Sc5HfIn6 [Immm] | DFT (r2SCAN) | field gradient Vzz (Hf) 4.80 ×10²¹ V/m² | field gradient's asymmetry (Hf) 0.34 | quadrupole coupling size (Hf) 392 MHz | highest NQR line (Hf) 82.9 MHz